Computed values

formula & symmetry & system & functional & remark & result & measured \\
\hline
In3AlPSb3 & Amm2 & - & DFT (PBEsol) & - & lowest optical phonon at the zone centre (negative if imaginary) 34.06 cm⁻¹ & - \\
orthorhombic Ti$_{5}$Cu & #65 & - & HSE06 hybrid DFT & - & lowest optical phonon at the zone centre (negative if imaginary) 112.6 cm⁻¹ & - \\
trigonal ordered Mg$_{0.75}$Zn$_{0.25}$O & #156 & +1.5% biaxial strain parallel to (0001) & DFT (PBEsol) & - & lowest optical phonon at the zone centre (negative if imaginary) 89.74 cm⁻¹; mean lattice thermal conductivity at 300 K 35.04 W/(m K); lattice thermal conductivity across the c axis at 300 K 43.22 W/(m K); lattice thermal conductivity along the c axis at 300 K 18.66 W/(m K); mean lattice thermal conductivity at 300 K with a single isotope of each element 37.70 W/(m K) & - \\
PdInAgCu & P4mm & - & DFT (PBEsol) & - & lowest optical phonon at the zone centre (negative if imaginary) 103.0 cm⁻¹ & - \\
rhombohedral copper(II) oxide & #160 & - & r2SCAN meta-GGA & - & lowest optical phonon at the zone centre (negative if imaginary) 55.85 cm⁻¹ & - \\
cubic Sr$_{6}$AlFeO$_{2}$ & #225 & [111] axis strained uniaxially by -1% & DFT (PBEsol) & - & lowest optical phonon at the zone centre (negative if imaginary) -36.88 cm⁻¹ & - \\
hexagonal Ti$_{2}$S & #194 & same cell size and shape as Ti$_{2}$Se & PET-OMAD-S (machine-learned potential) & - & lowest optical phonon at the zone centre (negative if imaginary) 99.78 cm⁻¹ & - \\
L10 NbIr & - & +1.6% biaxial strain parallel to (110) & N12 & - & lowest optical phonon at the zone centre (negative if imaginary) 141.3 cm⁻¹ & - \\
orthorhombic Nb$_{2}$Pd & #69 & -1% biaxial strain parallel to (100) & HSE12s & - & lowest optical phonon at the zone centre (negative if imaginary) 91.22 cm⁻¹ & - \\
tetragonal HfZrIn & #129 & -3.6% biaxial strain parallel to (110) & DFT (PBEsol) & - & lowest optical phonon at the zone centre (negative if imaginary) 69.58 cm⁻¹ & - \\
tetragonal aluminium phosphide & #136 & +3% biaxial strain parallel to (100) & r²SCAN+D3(BJ)-ATM & - & lowest optical phonon at the zone centre (negative if imaginary) 60.71 cm⁻¹; mean electronic relative permittivity 7.252; long-wavelength refractive index (mean over directions) 2.693 & unstrained AlP (cubic, F-43m): electronic permittivity = 7.4; unstrained AlP (zincblende, F-43m): refractive index = 3 (at 500 nm) \\
rhombohedral BeCdZn$_{2}$Te$_{4}$ & #160 & - & DFT (PBEsol) & - & lowest optical phonon at the zone centre (negative if imaginary) 27.85 cm⁻¹ & - \\
HfTiSn2C4 & P3m1 & - & PET-OMat-S (machine-learned potential) & - & lowest optical phonon at the zone centre (negative if imaginary) 53.18 cm⁻¹ & - \\
ScNb2Mn3 & P4/mmm & - & r2SCAN meta-GGA & doubtful: the run may have ended in a false, metastable or unconverged electronic or spin state & lowest optical phonon at the zone centre (negative if imaginary) 94.34 cm⁻¹ & - \\
monoclinic LaO$_{2}$ & #12 & - & r2SCAN meta-GGA & - & lowest optical phonon at the zone centre (negative if imaginary) 103.2 cm⁻¹ & - \\
CrAuTe4 & P2/m & - & DFT (PBEsol) & not the ground state & lowest optical phonon at the zone centre (negative if imaginary) 53.55 cm⁻¹ & - \\
Al5Zn & P-6m2 & - & HSE06 hybrid DFT & - & lowest optical phonon at the zone centre (negative if imaginary) 27.02 cm⁻¹ & - \\
tetragonal K$_{2}$InH$_{5}$ & #123 & - & vdW-DF-cx & - & lowest optical phonon at the zone centre (negative if imaginary) 69.21 cm⁻¹ & - \\
Cd2Mg3S2Te3 & R3m & - & DFT (PBEsol) & - & lowest optical phonon at the zone centre (negative if imaginary) 21.61 cm⁻¹ & - \\
orthorhombic Ca$_{2}$CdAsBi & #36 & - & MACE-MPA-0 (machine-learned potential) & - & lowest optical phonon at the zone centre (negative if imaginary) 41.31 cm⁻¹ & - \\
rhombohedral In$_{6}$GaAlAs$_{8}$ & #160 & - & DFT (PBEsol) & - & lowest optical phonon at the zone centre (negative if imaginary) 23.13 cm⁻¹; mean lattice thermal conductivity at 300 K 12.75 W/(m K); lattice thermal conductivity across the c axis at 300 K 13.90 W/(m K); lattice thermal conductivity along the c axis at 300 K 10.45 W/(m K); mean lattice thermal conductivity at 300 K with a single isotope of each element 12.77 W/(m K) & - \\
Co3Si & Pm-3m & - & DFT-LDA & - & lowest optical phonon at the zone centre (negative if imaginary) 201.0 cm⁻¹ & - \\
tetragonal NaBaSF & #129 & - & r²SCAN+D3(BJ)-ATM & - & lowest optical phonon at the zone centre (negative if imaginary) 75.94 cm⁻¹; mean electronic relative permittivity 3.456; long-wavelength refractive index (mean over directions) 1.859; birefringence (extraordinary less ordinary index) -0.065 & - \\
D022 VAl3 & I4/mmm & +0.5% biaxial strain in the (110) plane & r2SCAN meta-GGA & - & lowest optical phonon at the zone centre (negative if imaginary) 225.3 cm⁻¹ & - \\